DFT results

Rb2NaCoH6 (P-3m1) by AM05 → unit cell volume 169.8 Å³, number of atoms in the cell 10
AgCuIn2Se4 (I-4) by PBEsol → unit cell volume (16 atoms) 410.0 Å³, volume per atom 25.63 Å³